Computed values

cubic Au₂MnMg (space group Fm3̄m) was studied in DFT (r2SCAN), where its D(E_F) with spin-orbit interaction equals 0.34 per eV per atom.

Within r²SCAN+DMFT at 600 K with a fixed double counting, paramagnetic, monoclinic Ni₂Mn₅VTi₂Zr₂ (space group Cm) (double counting: fixed, bands: r2scan, kelvin: 600) is found to have a band gap of the paramagnetic state from DMFT of 0.0 eV, a largest dynamically screened local magnetic moment along a single axis in the paramagnetic phase (DMFT) of 1.31 μB and a largest instantaneous local magnetic moment along one axis from DMFT of 2.43 μB.

Within SevenNet-l3i5 (machine-learned potential), Hf3Sn2 (space group P4/mbm) is found to have a V/N of 22 A^3/atom.

Within r²SCAN+U, monoclinic FeK₃O₃ (space group C2/m) is found to have a net magnetic moment μ of 0.0 μB/atom.

rhombohedral SnCo₂NiO₆ (space group R3) was studied in r²SCAN+U+rVV10, where its calculated E_g equals 2.3 eV.

Within DFT (r2SCAN), cubic V₄MnSe₈ (space group F4̄3m) (T = 600 K) is found to have a κ_L of 3.4 W/mK, a phonon thermal conductivity of the isotopically pure crystal of 3.4 W/mK, a phonon thermal conductivity for a grain size of 100 nm of 2.1 W/mK, a phonon thermal diffusivity D_ph of 1.8 mm²/s, a ρc_v of 1.92 MJ/(m³ K) and a heat-capacity-weighted phonon–phonon linewidth in per cent of frequency of 2.4.

rhombohedral InZn₂La₄ (space group R3̄m) was studied in hybrid DFT (HSE06), where its electronic density of states near the Fermi level (within about 0.2 eV) equals 0.877 states/eV per atom, its single-crystal elastic constant C11 equals 60.39 GPa, its single-crystal elastic constant C12 equals 35.87 GPa, its single-crystal elastic constant C13 equals 14.05 GPa, its single-crystal elastic constant C33 equals 79.42 GPa and its single-crystal elastic constant C44 equals -3.05 GPa.

orthorhombic PtTa (space group Cmcm) was studied in PET-OMat-S (machine-learned potential), where its lowest Γ-point phonon frequency excluding acoustic modes (imaginary reported as negative) equals 76.08 cm-1.